Computed values

- rhombohedral AuCuRh2Sc4 (R-3m, #166): DFT (PBEsol) cell volume per atom 17.0 Å3/atom